First-principles data

We ran GFN1-xTB (tight binding) on SiGe3 (P3m1) and found that its unit-cell volume is 94.89 Å³ and its number of formula units Z is 1.